With HSE06, we obtain for rutile titanium dioxide a volume of the conventional unit cell of 61.78 Å³ and a number of formula units Z of 2.
Calculations on orthorhombic Lu4CS2 [#65] with HSE06 yield a volume of the unit cell of 290.8 Å³, a number of atoms in the cell of 14 and a volume per atom of 20.77 Å³.
With PBEsol, we obtain for tetragonal LaNiGe [#129] a unit-cell volume (Z = 2) of 120.8 Å³ and a volume per atom of 20.14 Å³.
Calculations on rhombohedral K2CaMnCl6 [#148] with r²SCAN+U yield a cell volume (hexagonal axes, 60 atoms) of 1750 Å³.
Calculations on AgCuAl [Imm2] with PET-OMat-S (machine-learned potential) yield a cell volume (Z = 2) of 88.19 Å³.
Calculations on Ga3Te2 [R3m] with r²SCAN+rVV10 yield a unit-cell volume (hexagonal axes) of 1019 Å³ and a number of atoms in the cell of 30.
With r²SCAN, we obtain for tetragonal Ta3Zr5 [#123] a cell volume of 168.2 Å³ and a number of formula units Z of 1.
Calculations on orthorhombic rubidium metavanadate [#57] with r²SCAN yield a conventional cell volume of 344.2 Å³ and a number of atoms in the cell of 20.
With AM05, we obtain for cubic Ti3Ge [#223] a cell volume V of 124.0 Å³ and a number of formula units Z of 2.
With HISS, we obtain for cubic NbRhBi [#216] a unit cell volume (Z = 4) of 245.2 Å³.
With SevenNet-l3i5 (machine-learned potential), we obtain for tetragonal silver(II) oxide [#131] a conventional cell volume of 60.92 Å³ and a number of formula units Z of 2.
With PBEsol, we obtain for tetragonal SnPbGe2 [#115] a volume of the unit cell (Z = 1) of 119.6 Å³.
With PBEsol, we obtain for orthorhombic NbWB [#63] a unit cell volume of 152.5 Å³ and a number of atoms in the cell of 12.
Calculations on cubic CeLiBi [#216] with PBEsol yield a unit cell volume of 302.6 Å³ and a number of formula units Z of 4.
Calculations on hexagonal CaRh6Ge4 [#187] with r²SCAN yield a conventional cell volume of 169.5 Å³, a number of formula units Z of 1 and a volume per atom of 15.41 Å³.
With r²SCAN, we obtain for cubic Mg3GaN [#221] a conventional cell volume (5 atoms) of 77.30 Å³ and a volume per atom of 15.46 Å³.
With HSEsol, we obtain for cubic Rb2NaSbBr6 [#225] a volume of the conventional unit cell (Z = 4) of 1402 Å³.
With PET-MAD-S 1.6 (machine-learned potential), we obtain for tetragonal Sr4Ir4AlGaSi2 [#107] a volume of the unit cell of 565.7 Å³, a number of atoms in the cell of 24 and a volume per atom of 23.57 Å³.
With PBE+D4, we obtain for beta-indium(III) selenide a unit cell volume (hexagonal axes, 15 atoms) of 373.9 Å³.
With TPSS, we obtain for orthorhombic InB3N4 [#38] a unit cell volume (16 atoms) of 159.3 Å³.
With PBEsol, we obtain for Ta2WMoP4 [P-6m2] a volume of the conventional unit cell of 118.4 Å³ and a number of formula units Z of 1.
Calculations on tetragonal lead metatantalate [#123] with LDA yield a cell volume V (9 atoms) of 121.5 Å³.
With r²SCAN, we obtain for orthorhombic Th6PdC4 [#63] a unit-cell volume (44 atoms) of 942.9 Å³ and a volume per atom of 21.43 Å³.
Calculations on L12 Fe3Pd [Pm-3m] with BLYP yield a unit cell volume (4 atoms) of 54.55 Å³.